DFT results

crystal, symmetry, method, remark, result
Heusler Ni2MnSn, Fm-3m, r2SCAN+rVV10, -, total spin moment per formula unit 4.41 μB
NiBr2, R-3m, LDA, -, total magnetic moment per formula unit 0.00 μB
AgCs2F6, "Cmcm, No. 63", PBEsol, the magnetic order is undecided, total magnetic moment 0.00 μB per formula unit
SnYS2, "R-3m, No. 166", r2SCAN+rVV10, -, magnetic moment 0.00 μB/formula unit
Be2SO4F2, "I-42m, No. 121", r2SCAN, -, magnetic moment 0.00 μB/formula unit
Bi2Fe, "Pnnm, No. 58", r2SCAN, -, net moment 2.19 μB per formula unit
Sn3Zn2CuLa3, "P-62m, No. 189", r2SCAN, -, total spin moment 0.89 μB per formula unit
CuAlSi2N4, I-4, HSEsol, -, net magnetic moment 0.00 μB/formula unit